| Crystal | Symmetry | Theory | Mean distance from Sn to its 11 nearest neighbours [Å] |
|---|---|---|---|
| Ba4Ca4GaSn3 | P1 | r2SCAN | 3.499 |